Task: estimate the r2SCAN result for chromium(III) phosphide (P63/mmc, no. 194).
Answer: unit cell volume 58.20 Å³ and number of formula units Z 2

Q: What does PBEsol give for NbTiHfN3 (C2, no. 5)?
A: The unit cell volume (Z = 2) is 125.5 Å³ and the volume per atom is 10.46 Å³.

Q: What does MACE-MPA-0 (machine-learned potential) give for YLiS2 (I41/amd, no. 141)?
A: The unit cell volume is 328.7 Å³ and the number of formula units Z is 4.

Task: estimate the BEEF-vdW result for SnPbCdO2Cl2 (Cm).
Answer: unit cell volume (14 atoms) 331.8 Å³ and volume per atom 23.70 Å³

Task: estimate the revTPSS result for tricalcium dinitride (P-3m1, no. 164).
Answer: unit cell volume (Z = 1) 87.95 Å³

Task: estimate the r²SCAN+rVV10 result for Sn3Te2S10 (C2/m).
Answer: unit cell volume (Z = 2) 714.9 Å³

Q: What does r2SCAN give for CaF2-type uranium dinitride?
A: The unit cell volume is 145.8 Å³, the number of atoms in the cell is 12 and the volume per atom is 12.15 Å³.

Q: What does PBE give for NbTi2SnO8 (Imm2)?
A: The unit cell volume (Z = 2) is 277.9 Å³.

Q: What does rVV10 give for BiTeSe4 (P-1)?
A: The unit cell volume (Z = 1) is 172.7 Å³ and the volume per atom is 28.79 Å³.

Task: estimate the RPBE result for Ag3Ba4Ge20 (Pm-3n, no. 223).
Answer: unit cell volume (54 atoms) 1378 Å³ and volume per atom 25.52 Å³

Q: What does SCAN+rVV10 give for Al3GaN2As2 (Cmm2, no. 35)?
A: The unit cell volume is 251.5 Å³, the number of formula units Z is 2 and the volume per atom is 15.72 Å³.

Task: estimate the PBEsol result for AlGaB2P4 (P-42m).
Answer: unit cell volume 124.7 Å³ and number of formula units Z 1

Task: estimate the r2SCAN result for CrV3Nb2 (R-3m, no. 166).
Answer: unit cell volume (hexagonal axes) 265.9 Å³, number of atoms in the cell 18 and volume per atom 14.77 Å³

Q: What does GFN1-xTB (tight binding) give for WC-type ZrSe (P-6m2)?
A: The unit cell volume is 44.66 Å³ and the number of formula units Z is 1.

Q: What does r2SCAN give for YNa2F5 (Cmcm, no. 63)?
A: The unit cell volume is 422.7 Å³ and the number of formula units Z is 4.

Task: estimate the PET-OMat-S (machine-learned potential) result for Ga2Zn2Al2Sr (R-3m, no. 166).
Answer: unit cell volume (hexagonal axes, 21 atoms) 432.2 Å³

Task: estimate the HSE06+D3 result for GaFeI6 (Cm, no. 8).
Answer: unit cell volume 756.1 Å³ and number of atoms in the cell 16

Q: What does PBE+U give for V2ScRb3O8 (P-3m1, no. 164)?
A: The unit cell volume is 241.8 Å³ and the number of formula units Z is 1.

Task: estimate the PBE result for Ga3BAs4 (P-43m, no. 215).
Answer: unit cell volume (8 atoms) 171.5 Å³

Q: What does PBEsol give for Zr3Co2Sn3 (P-62m)?
A: The unit cell volume is 148.3 Å³ and the number of formula units Z is 1.

Q: What does r2SCAN give for NiTi6N4 (Cmcm)?
A: The unit cell volume is 480.5 Å³ and the number of atoms in the cell is 44.

Task: estimate the SevenNet-0 (machine-learned potential) result for Hf2CN (P-3m1, no. 164).
Answer: unit cell volume (Z = 1) 48.53 Å³ and volume per atom 12.13 Å³

Task: estimate the r2SCAN result for GaAcF6 (R-3m, no. 166).
Answer: unit cell volume (hexagonal axes, 24 atoms) 306.7 Å³ and volume per atom 12.78 Å³

Q: What does GFN1-xTB (tight binding) give for ordered Ga0.5Al0.5P (P-4m2, no. 115)?
A: The unit cell volume (4 atoms) is 87.65 Å³.

Task: estimate the r2SCAN result for Zr3Au4Zn4 (Immm).
Answer: unit cell volume 383.9 Å³ and number of atoms in the cell 22

Task: estimate the EAM (force field) result for Co3Pt5 (P4/mmm).
Answer: unit cell volume 107.4 Å³ and number of formula units Z 1

Q: What does PBEsol give for AuZnSr3Ba (Pmm2, no. 25)?
A: The unit cell volume is 226.1 Å³ and the number of atoms in the cell is 6.

Task: estimate the PET-OMat-S (machine-learned potential) result for Nb3B2 (P4/mbm, no. 127).
Answer: unit cell volume (Z = 2) 128.8 Å³

Task: estimate the r²SCAN+rVV10 result for SnNiPdZr (F-43m, no. 216).
Answer: unit cell volume (Z = 4) 265.0 Å³

Q: What does r2SCAN give for Sn4GeC3 (P-43m)?
A: The unit cell volume (Z = 1) is 151.1 Å³ and the volume per atom is 18.89 Å³.

Q: What does MEAM (force field) give for B20 AlPd?
A: The unit cell volume (8 atoms) is 108.5 Å³.

Q: What does r²SCAN+U give for FeSeO4 (Pmn21)?
A: The unit cell volume is 146.4 Å³ and the number of atoms in the cell is 12.